Calculated properties

crystal & space group & case & method & remark & result & observed \\
\hline
RuRhZnGe & F-43m & - & r2SCAN & - & volume 13.3 Å^3/atom & - \\
Cu1 Ga1 Rh1 S4 & P4₁22 & - & r2SCAN & - & B0 103 GPa & - \\
CaNi2Pt3 & P6/mmm & - & r2SCAN & - & max. atomic-sphere spin moment ms 0.50 μ_B & - \\
BiFeIn2O6 & R3 & at 300 K & r²SCAN+U & - & lattice heat conductivity 4.1 W/(m K); lattice contribution to thermal conductivity in the isotopically pure limit 4.1 W/(m K); lattice thermal conductivity κL for 100 nm grains 2.6 W/(m K); lattice component of thermal diffusivity 1.6 mm²/s; volumetric specific heat at constant volume 2.64 MJ/(m³ K); heat-capacity-weighted phonon–phonon linewidth in per cent of frequency 3.3 & - \\
74.2SnO2-18.3WO3-7.5Ga2O3 glass (mol%) & - & - & r2SCAN & a learned potential made the glass & static relative permittivity 15.940 & - \\
C1 Eu2 Ge1 O7 & P-1 & - & r²SCAN shifted to the HSE06 gap & - & refractive index (589 nm, 22° from c) 1.96; index of refraction at 35° to the a-axis for a wavelength of 589 nm 2.08; refractive index for 589 nm light polarised at an angle of 34° to the b-axis 2.10 & - \\
zinc-blende SiGe & - & phosphorus-arsenic pair (PSi–AsSi), modeled as an ordered alloy & HSE06 & As_Si–P_Si can rearrange into a lower defect & spin magnetic moment in the +2 charge state 0 μ_B & - \\
Ag1 Zn1 Zr1 & P6₃/mmc & - & derived from VASP (r²SCAN) and from the RPA on the volume (on r²SCAN's orbitals) & - & relative shrinkage in the random-phase approximation (RPA) 0.8 % & - \\
Pd2 Sn1 U1 & Pnma & - & r2SCAN & - & U 6d electron count per atom (filled states) 2.7; barycentre of the filled part of the U 6d band referenced to the Fermi energy -2.80 eV; U 5f electron count per atom (filled states) 2.9; barycentre of the filled part of the U 5f band referenced to the Fermi energy -0.60 eV; Pd 4d electron count per atom (filled states) 9.2; barycentre of the filled part of the Pd 4d band referenced to the Fermi energy -3.20 eV & - \\
CsLiGeF6 & P312 & - & r2SCAN & - & ρ_calc 3.608 g cm⁻³; ⟨dNN⟩ 1.961 Å; lattice parameter a 5.156 Å; lattice constant c 6.527 Å; ⟨d⟩ from the Cs site to its 6 NNs 2.963 Å & - \\
Ba1 Fe1 Li3 N3 & R-3 & - & HSE06 & - & calculated Eg (direct) 2.46 eV & - \\
Au1 Cu2 Ga1 Se4 & I-42m & biaxial ε∥ = +2%, (100) plane & vdW-DF2 & - & calculated energy band gap 0.00 eV & - \\
B5 Cd1 O10 Rb3 & P2₁/c & - & r2SCAN & - & elastic stiffness constant C44 8.0 GPa; elastic stiffness constant C55 20.6 GPa; elastic stiffness constant C66 11.3 GPa; elastic stiffness constant C15 7.4 GPa; elastic stiffness constant C25 -1.7 GPa; elastic stiffness constant C35 -15.2 GPa & - \\
Ag1 As1 Ga2 Se2 & I-4m2 & - & r²SCAN, of the electrons alone, at long wavelengths & - & refractive index n 3.058; optical birefringence 0.092 & - \\
Mg1 Sn8 & I4/mmm & - & PBEsol & - & B0 53 GPa & - \\
BaLaAu & Cmcm & - & r2SCAN & - & Bader volume averaged over Ba sites 29.9 Å3; Bader volume averaged over La sites 35.1 Å3; Bader volume averaged over Au sites 39.1 Å3 & - \\
Ga1 Hf1 Ni1 Pt1 & F-43m & - & r2SCAN & - & plasma energy 4.81 eV; RMS Fermi velocity 4.85 ×10⁵ m/s; resistivity–mean free path product (ρλ) 10.6 ×10⁻¹⁶ Ω m² & - \\
Ba3La3MgTe8 & R-3m & - & r²SCAN+rVV10 & - & interband contribution to ε2 at 3 eV 5.6; interband contribution to ε2 at 5 eV 9.0 & - \\
Cu1 Pd1 Zn2 & P4/mmm & - & r2SCAN & - & optical reflectivity R at 450 nm 37 %; optical reflectivity R at 550 nm 67 %; optical reflectivity R at 633 nm 81 %; optical reflectivity R at 650 nm 83 % & - \\
CaMoMnP2 & I-4m2 & on the lattice of CaCrMnP2 & PBEsol & - & DOS within ~0.2 eV of EF 0.683 states/eV per atom; spin polarization ratio near the Fermi energy -3.63 %; maximum atom-resolved spin moment 2.088 μ_B & - \\
Ba3 O9 W2 & R-3m & oxygen vacancy (VO), site multiplicity 18, Wyckoff letter h, frac. coords 0.16 0.84 0.56 & r²SCAN with HSE06 band edges & further charges may be stable; By its imaginary polar vibration the perfect crystal would distort at 0 K, and these numbers are for the undistorted form & full width at half maximum of the emission band at room temperature for hole capture at charge +1 0.73 eV & - \\
Fe1 Pd3 & P4/mmm & - & HSE06 & - & DOS within ~0.4 eV of EF 0.582 states/eV per atom; spin polarization ratio near the Fermi energy -17.96 %; maximum atom-resolved spin moment 3.906 μ_B & Fe1 Pd3 (AuCu3 type, Pm-3m): ordered moment 2.73 μB (for Fe, literature value, atomic order possibly incomplete) \\
N2 O1 Sr1 W1 & P1 & oxygen vacancy (VO), position 1a, x/a = 0.49, y/b = 0.0, z/c = 0.04 & DD-RSH-CAM & further charges may be stable & (2+/0) charge transition level above the VBM 1.24 eV; (2+/0) charge transition level below the CBM 0.28 eV & - \\
Al4 As2 Ba1 O12 & I4/m & - & r2SCAN & - & calculated energy band gap 4.72 eV & - \\
Na4PbS4 & P-421c & - & r2SCAN & - & electron effective mass 0.65 mₑ & - \\
Cu1 Li1 Se3 Zr1 & P2₁/m & - & r2SCAN & - & density of states effective mass for electrons 0.79 mₑ; electron effective density of states (Nc) at room temperature 1.8e+19 cm⁻³; energy separation between the two lowest conduction bands 0.25 eV; effective hole mass 0.87 mₑ; density of states effective mass of holes 2.1 mₑ; effective density of states at the valence band edge at room temperature 7.9e+19 cm⁻³ & - \\
O7 S1 Te1 Th1 & P2₁/c & - & r²SCAN+rVV10 & - & effective hole mass along a direction 8° from the a axis 6.2 mₑ; b-axis hole mass mh,b 8.5 mₑ; mh at 8° to the (001) plane normal 12 mₑ & - \\
Nb2 Ni1 Si2 & Immm & neutral nickel-on-niobium antisite (NiNb), supercell size: 35 atoms, reference: pure elements & SevenNet-l3i5 (machine-learned potential) & - & formation energy E_f 1.36 eV & - \\
cesium triiodide & Pnma & - & r²SCAN and r²SCAN+rVV10 & - & frequency of the highest polar LO mode 163 cm-1 & - \\
Cd3 Pb1 Se2 Te2 & Cm & lattice parameters set to PbGe₃Se₂Te₂ values & r2SCAN & without LO-TO splitting & highest Γ-point phonon frequency 159 cm-1 & - \\
Ni1 P2 Ru1 Sc1 & I-4m2 & - & r2SCAN & - & bare conduction-electron plasma energy Ep 3.74 eV; smallest principal value of unscreened ħω_p 2.83 eV; lowest plasmon frequency 19.12 eV; absorptance averaged over the solar spectrum in the opaque limit 44 %; light transmittance τv of a 10 nm layer 26 %; spectral width of the indefinite-permittivity range 0.00 eV & - \\
monoclinic NiCo₂Se₄ & - & - & r2SCAN & - & minimum atomic pair distance r_min 2.336 Å & - \\